Simulation summary

With DFT-r2SCAN, we obtain for a-HfO2 with a BaTl metal gate (remark: a learned potential made the glass) a work function of the parted electrode of 2.36 eV and a unrelaxed work of separation of 2.19 J/m².
With DFT-r2SCAN, we obtain for crystalline AlMo on amorphous HfSiO4 with 4.5 O/nm² between them (remark: a learned potential made the glass) a work function of the parted electrode of 4.771 eV and a unrelaxed work of separation of 2.392 J/m².
Calculations on BiRe on amorphous HfO2 with DFT-r2SCAN (remark: a learned potential made the glass) yield a work function of the parted electrode of 3.983 eV and a unrelaxed work of separation of 0.189 J/m².
With DFT-r2SCAN, we obtain for a-HfO2 with a crystalline PtTc metal gate, with 2 interfacial O atoms per nm² (remark: a learned potential made the glass) a work function of the parted electrode of 5.609 eV and a unrelaxed work of separation of 2.001 J/m².
Calculations on a-Al2O3 with a Cr3Nb metal gate with DFT-r2SCAN (remark: a learned potential made the glass) yield a work function of the parted electrode of 3.886 eV and a unrelaxed work of separation of 2.443 J/m².
With DFT-r2SCAN, we obtain for crystalline Ru3Zr on amorphous Al2O3 with 4.5 O/nm² between them (remark: a learned potential made the glass) a work function of the parted electrode of 3.922 eV and a unrelaxed work of separation of 2.837 J/m².
With DFT-r2SCAN, we obtain for Ta on amorphous ZrO2 (remark: a learned potential made the glass) a work function of the parted electrode of 4.007 eV and a unrelaxed work of separation of 4.045 J/m².
With DFT-r2SCAN, we obtain for a-Al2O3 with a Pt3Be metal gate (remark: a learned potential made the glass) a work function of the parted electrode of 5.08 eV and a unrelaxed work of separation of 1.62 J/m².
Calculations on a-HfO2 with a Ti3Ta metal gate with DFT-r2SCAN (remark: a learned potential made the glass) yield a work function of the parted electrode of 3.63 eV and a unrelaxed work of separation of 3.80 J/m².
Calculations on a-Al2O3 with a MoPb metal gate with DFT-r2SCAN (remark: a learned potential made the glass) yield a work function of the parted electrode of 4.03 eV and a unrelaxed work of separation of 0.273 J/m².
With DFT-r2SCAN, we obtain for CoMo on amorphous HfO2 (remark: a learned potential made the glass) a work function of the parted electrode of 4.127 eV and a unrelaxed work of separation of 2.607 J/m².
Calculations on a-HfO2 with a Pt3Pb metal gate with DFT-r2SCAN (remark: a learned potential made the glass) yield a work function of the parted electrode of 4.283 eV and a unrelaxed work of separation of 0.774 J/m².
With DFT-r2SCAN, we obtain for a-HfO2 with a crystalline ZrN metal gate, with 4.5 interfacial O atoms per nm² (remark: a learned potential made the glass) a work function of the parted electrode of 5.169 eV.
Calculations on a-HfO2 with a La3Si metal gate with DFT-r2SCAN (remark: a learned potential made the glass) yield a work function of the parted electrode of 2.69 eV.